[DFT-r2SCAN] SnAu4Ag5 [C2/m]: Ag 4d PDOS at E_F (states/eV/Ag atom) = 0.044, Au 5d PDOS at E_F (states/eV/Au atom) = 0.087, Sn 5s PDOS at E_F (states/eV/Sn atom) = 0.12, Sn 5p PDOS at E_F (states/eV/Sn atom) = 0.49
[DFT-r2SCAN] Ga4Ir3NiSr2 [P-4m2]: Sr 4d PDOS at E_F (states/eV/Sr atom) = 0.25, Ni 3d PDOS at E_F (states/eV/Ni atom) = 0.35, Ir 5d PDOS at E_F (states/eV/Ir atom) = 0.39, Ga 4s PDOS at E_F (states/eV/Ga atom) = 0.059, Ga 4p PDOS at E_F (states/eV/Ga atom) = 0.30
[DFT-r2SCAN] Ti2NiS4 [Fd-3m]: Ni 3d PDOS at E_F (states/eV/Ni atom) = 0.52, Ti 3d PDOS at E_F (states/eV/Ti atom) = 0.43, S 3p PDOS at E_F (states/eV/S atom) = 0.071
[DFT-r2SCAN] Zn3Ni2Sc2 [C2/m]: Sc 3d PDOS at E_F (states/eV/Sc atom) = 0.84, Ni 3d PDOS at E_F (states/eV/Ni atom) = 0.37, Zn 3d PDOS at E_F (states/eV/Zn atom) = 0.010
[DFT-r2SCAN] Sr3AuGe3 [C2/m]: Sr 4d PDOS at E_F (states/eV/Sr atom) = 0.27, Au 5d PDOS at E_F (states/eV/Au atom) = 0.089, Ge 4s PDOS at E_F (states/eV/Ge atom) = 0.009, Ge 4p PDOS at E_F (states/eV/Ge atom) = 0.34
[DFT-r2SCAN] In3CoSc3Ge2 [P-62m]: Sc 3d PDOS at E_F (states/eV/Sc atom) = 0.54, Co 3d PDOS at E_F (states/eV/Co atom) = 0.36, In 5s PDOS at E_F (states/eV/In atom) = 0.013, In 5p PDOS at E_F (states/eV/In atom) = 0.12, Ge 4s PDOS at E_F (states/eV/Ge atom) = 0.012, Ge 4p PDOS at E_F (states/eV/Ge atom) = 0.066
[DFT-r2SCAN] Al3Ni4Zr2 [Cmce]: Zr 4d PDOS at E_F (states/eV/Zr atom) = 1.18, Ni 3d PDOS at E_F (states/eV/Ni atom) = 0.62, Al 3p PDOS at E_F (states/eV/Al atom) = 0.42
[DFT-r2SCAN] TiCu2Sb [P4/mmm]: Cu 3d PDOS at E_F (states/eV/Cu atom) = 0.091, Ti 3d PDOS at E_F (states/eV/Ti atom) = 1.18, Sb 5s PDOS at E_F (states/eV/Sb atom) = 0.003, Sb 5p PDOS at E_F (states/eV/Sb atom) = 0.081
[DFT-r2SCAN] MnMoB3 [Cmcm]: Mo 4d PDOS at E_F (states/eV/Mo atom) = 0.66, Mn 3d PDOS at E_F (states/eV/Mn atom) = 0.58, B 2p PDOS at E_F (states/eV/B atom) = 0.095
[DFT-r2SCAN] Sc3C2Sb [P63/mmc]: Sc 3d PDOS at E_F (states/eV/Sc atom) = 0.37, C 2p PDOS at E_F (states/eV/C atom) = 0.81, Sb 5s PDOS at E_F (states/eV/Sb atom) = 0.025, Sb 5p PDOS at E_F (states/eV/Sb atom) = 0.35
[DFT-r2SCAN] GaPd4Ba2Sb3 [P-4m2]: Ba 5d PDOS at E_F (states/eV/Ba atom) = 0.54, Pd 4d PDOS at E_F (states/eV/Pd atom) = 0.34, Ga 4s PDOS at E_F (states/eV/Ga atom) = 0.15, Ga 4p PDOS at E_F (states/eV/Ga atom) = 0.71, Sb 5s PDOS at E_F (states/eV/Sb atom) = 0.046, Sb 5p PDOS at E_F (states/eV/Sb atom) = 0.60
[DFT-r2SCAN] ordered ScIn0.25Al0.75 [Pmma]: Sc 3d PDOS at E_F (states/eV/Sc atom) = 0.67, In 5s PDOS at E_F (states/eV/In atom) = 0.011, In 5p PDOS at E_F (states/eV/In atom) = 0.10, Al 3p PDOS at E_F (states/eV/Al atom) = 0.16
[DFT-r2SCAN] Zn9NiMn2 [P-1]: Mn 3d PDOS at E_F (states/eV/Mn atom) = 0.52, Ni 3d PDOS at E_F (states/eV/Ni atom) = 0.41, Zn 3d PDOS at E_F (states/eV/Zn atom) = 0.007
[r2SCAN+U] Ba3Cr2NbO9 [P-3m1]: Ba 5d PDOS at E_F (states/eV/Ba atom) = 0.015, Cr 3d PDOS at E_F (states/eV/Cr atom) = 0.39, Nb 4d PDOS at E_F (states/eV/Nb atom) = 0.005, O 2p PDOS at E_F (states/eV/O atom) = 0.072
[DFT-r2SCAN] PtNi2 [Pm]: Ni 3d PDOS at E_F (states/eV/Ni atom) = 1.27, Pt 5d PDOS at E_F (states/eV/Pt atom) = 0.55
[DFT-r2SCAN] In4Au3PtBa2 [P-4m2]: Ba 5d PDOS at E_F (states/eV/Ba atom) = 0.59, Pt 5d PDOS at E_F (states/eV/Pt atom) = 0.24, Au 5d PDOS at E_F (states/eV/Au atom) = 0.089, In 5s PDOS at E_F (states/eV/In atom) = 0.065, In 5p PDOS at E_F (states/eV/In atom) = 0.66
[DFT-r2SCAN] Zn11MgY [C2/m]: Y 4d PDOS at E_F (states/eV/Y atom) = 0.58, Zn 3d PDOS at E_F (states/eV/Zn atom) = 0.005
[DFT-r2SCAN] CaRh6In5 [Cmmm]: Ca 3d PDOS at E_F (states/eV/Ca atom) = 0.10, Rh 4d PDOS at E_F (states/eV/Rh atom) = 0.26, In 5s PDOS at E_F (states/eV/In atom) = 0.012, In 5p PDOS at E_F (states/eV/In atom) = 0.14
[DFT-r2SCAN] Ti2HfSc3N6 [C2/m]: Sc 3d PDOS at E_F (states/eV/Sc atom) = 0.26, Hf 5d PDOS at E_F (states/eV/Hf atom) = 0.29, Ti 3d PDOS at E_F (states/eV/Ti atom) = 1.01, N 2p PDOS at E_F (states/eV/N atom) = 0.091
[DFT-r2SCAN] OsB2 [P63/mmc]: Os 5d PDOS at E_F (states/eV/Os atom) = 0.63, B 2p PDOS at E_F (states/eV/B atom) = 0.12
[DFT-r2SCAN] Mg8Rh2Ir [C2/m]: Rh 4d PDOS at E_F (states/eV/Rh atom) = 0.28, Ir 5d PDOS at E_F (states/eV/Ir atom) = 0.34
[DFT-r2SCAN] Au6PtPd3 [P21/m]: Pd 4d PDOS at E_F (states/eV/Pd atom) = 0.40, Pt 5d PDOS at E_F (states/eV/Pt atom) = 0.74, Au 5d PDOS at E_F (states/eV/Au atom) = 0.13
[DFT-r2SCAN] AlMo6Ge [Pm-3]: Mo 4d PDOS at E_F (states/eV/Mo atom) = 0.58, Al 3p PDOS at E_F (states/eV/Al atom) = 0.13, Ge 4s PDOS at E_F (states/eV/Ge atom) = 0.011, Ge 4p PDOS at E_F (states/eV/Ge atom) = 0.13
[DFT-r2SCAN] AlGa5Rh6 [Immm]: Rh 4d PDOS at E_F (states/eV/Rh atom) = 0.39, Ga 4s PDOS at E_F (states/eV/Ga atom) = 0.041, Ga 4p PDOS at E_F (states/eV/Ga atom) = 0.16, Al 3p PDOS at E_F (states/eV/Al atom) = 0.14